Computed values

The (100) surface of cubic GeTe (Fm-3m) was studied in r²SCAN, where its surface ionisation energy equals 4.4 eV.
Within r2SCAN+rVV10, a sheet of ScInS3 (P21/m) (1 layer) is found to have a surface ionisation energy of 6.8 eV.
The (0001) face of Rb3Au3Sb2 (R-3m, no. 166) (outermost layer a half layer of Rb, subsurface Sb, from the bulk band edges) was studied in HSE, where its surface ionisation energy equals 3.1 eV.
The (100) face of Hf3Sn2S8 (C2/m, no. 12) (outermost layer Sn, subsurface 4 S, from the bulk band edges) was studied in r²SCAN, where its surface ionisation energy equals 4.7 eV.
The (011) surface of RbNbSe3 (P212121) was studied in r2SCAN+rVV10, where its surface ionisation energy equals 5.4 eV.
The (001) face of orthorhombic YAlO3 (outermost layer 2 O, subsurface O, from the bulk band edges) was studied in r²SCAN, where its surface ionisation energy equals 6.8 eV.
The (01-12) surface of TlBe2(BO3)F2 (R32) (ending in F over Be, from the bulk band edges) was studied in HSE, where its surface ionisation energy equals 6.8 eV.
Within r2SCAN+D3(BJ)-ATM, the (110) face of GaAlNP (Pmc21, no. 26) (9.1 Å film) is found to have a surface ionisation energy of 5.5 eV.